{"formula": "NaLi3H4", "sg": "Pm-3m", "xc": "PET-OMAD-S (machine-learned potential)", "remark": "doubtful", "average linear CTE at 300 K [ppm/K]": -6.608, "mode-averaged Grüneisen parameter at T = 300 K": -0.243, "C_p(300 K) [J/(mol K)]": 134.24, "entropy at 298.15 K [J/(mol K)]": 122.72}
{"formula": "Cs2SiF6", "sg": "Fm-3m", "xc": "DFT (r2SCAN)", "C_v(50 K) [J/(mol K)]": 69.3, "C_v(100 K) [J/(mol K)]": 103.5, "C_v(200 K) [J/(mol K)]": 152.1, "C_v(298 K) [J/(mol K)]": 180.0, "C_v(600 K) [J/(mol K)]": 210.6, "C_v(1000 K) [J/(mol K)]": 218.7}
{"formula": "NbO", "sg": "Pm-3m", "case": "double counting: following, bands: r2scan, kelvin: 600", "xc": "r²SCAN+DMFT at 600 K, paramagnetic", "charge gap of the paramagnetic DMFT solution [eV]": 0.0, "DMFT mass renormalization": 1.11, "Sommerfeld coefficient γ per formula unit from DMFT [mJ/(mol K²)]": 2.2, "largest long-lived local moment of the paramagnet along a single axis from dynamical mean-field theory [Bohr magnetons]": 0.12, "maximum instantaneous local moment along a single axis (DMFT) [Bohr magnetons]": 1.56, "observed": "NbO (NaCl type, Pm-3m): band gap 0 eV (a metal, no gap); NbO (ordered defect NaCl, Pm-3m): Sommerfeld coefficient 2.48 mJ/(mol K²)"}
{"formula": "V10Ge6C", "sg": "P-31m", "xc": "DFT (r2SCAN)", "E_above_hull [meV per atom]": 0.0, "crystal binding energy relative to isolated atoms [eV per atom]": 5.05, "density of states at the Fermi energy [per eV per atom]": 0.69, "unrenormalised electronic heat capacity coefficient [mJ/(mol K²)]": 27.7, "calculated density [g/cm³]": 7.15}
{"formula": "zircon-type HoVO4", "xc": "DFT (r2SCAN)", "vibrational entropy S_vib at T = 50 K [J/(mol K)]": 7.8, "vibrational entropy S_vib at T = 100 K [J/(mol K)]": 30.6, "vibrational entropy S_vib at T = 200 K [J/(mol K)]": 80.4, "vibrational entropy S_vib at T = 298 K [J/(mol K)]": 120.6, "vibrational entropy S_vib at T = 600 K [J/(mol K)]": 207.6, "vibrational entropy S_vib at T = 1000 K [J/(mol K)]": 279.6}
{"formula": "glassy hafnium aluminum titanium oxide (Al/(Hf+Al+Ti) = 0.16, Ti/(Hf+Al+Ti) = 0.08)", "xc": "r²SCAN+rVV10", "remark": "a learned potential made the glass", "vibrational entropy at 300 K [k_B per atom]": 2.30, "zero-point energy [meV per atom]": 71.3}
{"formula": "Ni8PdP2", "sg": "P-1", "xc": "DFT (r2SCAN)", "E_above_hull [meV per atom]": 107, "crystal binding energy relative to isolated atoms [eV per atom]": 4.60, "density of states at the Fermi energy [per eV per atom]": 0.86, "unrenormalised electronic heat capacity coefficient [mJ/(mol K²)]": 22.2, "calculated density [g/cm³]": 8.65}
{"formula": "La2Mn2Ge2N", "sg": "C2/m", "xc": "DFT (r2SCAN)", "E_above_hull [meV per atom]": 0.0, "crystal binding energy relative to isolated atoms [eV per atom]": 4.75, "density of states at the Fermi energy [per eV per atom]": 0.23, "unrenormalised electronic heat capacity coefficient [mJ/(mol K²)]": 3.85, "calculated density [g/cm³]": 6.62}
{"formula": "Nb2Co2GaSb", "sg": "I-42d", "xc": "DFT (r2SCAN)", "C_v(50 K) [J/(mol K)]": 24.0, "C_v(100 K) [J/(mol K)]": 78.0, "C_v(200 K) [J/(mol K)]": 124.2, "C_v(298 K) [J/(mol K)]": 137.4, "C_v(600 K) [J/(mol K)]": 146.4, "C_v(1000 K) [J/(mol K)]": 148.2}
{"formula": "Mg4Rh2Bi5", "sg": "P2/m", "xc": "DFT (r2SCAN)", "E_above_hull [meV per atom]": 94, "crystal binding energy relative to isolated atoms [eV per atom]": 2.87, "density of states at the Fermi energy [per eV per atom]": 0.38, "unrenormalised electronic heat capacity coefficient [mJ/(mol K²)]": 9.9, "calculated density [g/cm³]": 8.43, "ΔH_f (incl. SOC) [eV per atom]": -0.200}
{"formula": "Zr2AlB2", "sg": "Cmmm", "xc": "DFT (r2SCAN)", "E_above_hull [meV per atom]": 80, "crystal binding energy relative to isolated atoms [eV per atom]": 6.25, "density of states at the Fermi energy [per eV per atom]": 0.25, "unrenormalised electronic heat capacity coefficient [mJ/(mol K²)]": 2.95, "calculated density [g/cm³]": 5.60}
{"formula": "Sc3RhPdPtGa3", "sg": "P-6", "xc": "DFT (r2SCAN)", "E_above_hull [meV per atom]": 10, "crystal binding energy relative to isolated atoms [eV per atom]": 4.97, "density of states at the Fermi energy [per eV per atom]": 0.68, "unrenormalised electronic heat capacity coefficient [mJ/(mol K²)]": 14.40, "calculated density [g/cm³]": 8.14, "ΔH_f (incl. SOC) [eV per atom]": -0.992}